First-principles data

compound	space group	functional	lowest optical phonon at the zone centre (negative if imaginary) [cm⁻¹]
Hg3SSe2	C2/c, no. 15	DFT (r2SCAN)	20.08
monoclinic silver(I) carbonate	-	PET-OMat-S+D3(BJ) (machine-learned potential)	18.24